At the r²SCAN level, Zr2Co2Ir [Immm] shows a shear elastic modulus of 46.0 GPa, a Young's modulus of 127 GPa, a Poisson's ratio ν of 0.38, a density of 10.4 g/cm^3, a bulk modulus of elasticity of 180 GPa and a universal anisotropy factor A<sub>U</sub> of 0.84.